Simulation summary

| formula | space group | method | net moment per formula unit [μB] |
|---|---|---|---|
| NiSc2TiO6 | R3, rhombohedral | PBE | 0.00 |
| Ni2CuAl | Fm-3m, cubic | r²SCAN | 0.31 |